Q: What does r2SCAN+rVV10 give for rhombohedral Cu4SnP10 [R3m]?
A: The unit cell volume (hexagonal axes, 45 atoms) is 801.9 Å³.

Task: estimate the HSE06+D3 result for CaPo [Fm-3m].
Answer: volume of the conventional unit cell (Z = 4) 262.1 Å³

Q: What does rigid-ion Morse (force field) give for Ca2SnO4 [Pbam]?
A: The volume of the conventional unit cell (Z = 2) is 184.3 Å³ and the volume per atom is 13.16 Å³.

Task: estimate the r²SCAN result for trigonal Ni8Ga9 [P-3m1].
Answer: unit cell volume (Z = 1) 211.3 Å³

Task: estimate the r²SCAN result for tetragonal BaMg4In8 [I4/mmm].
Answer: cell volume (Z = 2) 667.9 Å³ and volume per atom 25.69 Å³

Task: estimate the r²SCAN result for orthorhombic Cs3TiS3 [Cmce].
Answer: volume of the conventional unit cell (56 atoms) 1982 Å³

Q: What does GGA-PBE give for orthorhombic AuCu2Sn [Pmmn]?
A: The unit cell volume is 131.2 Å³ and the number of atoms in the cell is 8.

Q: What does r2SCAN+rVV10 give for monoclinic MgZn2Se3 [Cc]?
A: The volume of the conventional unit cell is 566.6 Å³ and the number of formula units Z is 4.

Q: What does BLYP give for monoclinic WMoP3As [Cm]?
A: The unit-cell volume is 198.4 Å³ and the number of formula units Z is 2.

Task: estimate the optB86b-vdW result for VIrGe [F-43m].
Answer: volume of the unit cell (Z = 4) 197.3 Å³

Q: What does r2SCAN+U give for triclinic CuCm2(SO4)2(TeO3)2 [P-1]?
A: The unit cell volume is 294.0 Å³ and the number of atoms in the cell is 21.

Task: estimate the r²SCAN result for cubic gallium(III) nitride.
Answer: volume of the conventional unit cell (Z = 4) 90.96 Å³ and volume per atom 11.37 Å³

Task: estimate the PET-OMat-S (machine-learned potential) result for monoclinic ZnTlGaSe2Te2 [C2].
Answer: volume of the unit cell 434.6 Å³, number of atoms in the cell 14 and volume per atom 31.04 Å³

Task: estimate the rev-vdW-DF2 result for 4Hc-TaSe2 [P63mc].
Answer: volume of the unit cell 263.0 Å³, number of formula units Z 4 and volume per atom 21.91 Å³

Q: What does r2SCAN+rVV10 give for Rb2HgCdBr6 [Fm-3m]?
A: The volume of the conventional unit cell is 1326 Å³ and the number of formula units Z is 4.

Q: What does PBE+D3(BJ) give for Cd4Te3Se [P-43m]?
A: The unit cell volume is 268.3 Å³ and the number of atoms in the cell is 8.

Q: What does GGA-PBEsol give for rhombohedral GaLuO3 [R-3]?
A: The cell volume (hexagonal axes, 30 atoms) is 344.5 Å³ and the volume per atom is 11.48 Å³.

Task: estimate the r²SCAN result for monoclinic FrRbCuAgTe2 [C2/m].
Answer: cell volume V (Z = 4) 837.7 Å³ and volume per atom 34.90 Å³

Q: What does EAM (force field) give for tetragonal Fe2Pt3Ni3 [P4mm]?
A: The unit cell volume is 97.64 Å³ and the number of formula units Z is 1.

Q: What does GGA-PBEsol give for rhombohedral Ti3AlO6 [R3]?
A: The unit cell volume (hexagonal axes, 30 atoms) is 294.6 Å³.

Task: estimate the r²SCAN result for orthorhombic MgCd2STe2 [Immm].
Answer: unit cell volume (12 atoms) 300.2 Å³

Task: estimate the LDA result for SnPtSe4 [P2/m].
Answer: unit cell volume (6 atoms) 130.5 Å³ and volume per atom 21.75 Å³

Task: estimate the r2SCAN+rVV10 result for scheelite-type sodium perrhenate.
Answer: unit cell volume (24 atoms) 319.4 Å³

Q: What does GGA-PBE give for cubic Ag (elemental silver) [Im-3m]?
A: The unit cell volume is 35.63 Å³ and the number of atoms in the cell is 2.

Task: estimate the GGA-PBE result for tetragonal CsRbSnBr2Cl4 [I-4m2].
Answer: cell volume (18 atoms) 623.2 Å³ and volume per atom 34.62 Å³

Task: estimate the GGA-PBEsol result for tetragonal Cd4HgTe5 [I-4].
Answer: unit cell volume (20 atoms) 684.3 Å³

Q: What does r²SCAN give for La6GePb2 [Amm2]?
A: The conventional cell volume is 590.2 Å³, the number of formula units Z is 2 and the volume per atom is 32.79 Å³.

Task: estimate the GGA-PBE result for orthorhombic Ir3Pt [Cmmm].
Answer: unit-cell volume 118.2 Å³ and number of atoms in the cell 8

Task: estimate the PET-OMat-S (machine-learned potential) result for wurtzite ZnS [P63mc].
Answer: cell volume V 80.90 Å³, number of atoms in the cell 4 and volume per atom 20.23 Å³

Task: estimate the r²SCAN result for orthorhombic Pb2CdS3 [Amm2].
Answer: cell volume (Z = 4) 606.1 Å³

Q: What does PET-OMat-S (machine-learned potential) give for OsCrSb3As [Pm]?
A: The cell volume is 127.3 Å³, the number of atoms in the cell is 6 and the volume per atom is 21.22 Å³.

Q: What does GGA-PBEsol give for Sc3PdGa5 [P-62m]?
A: The unit cell volume (9 atoms) is 153.1 Å³.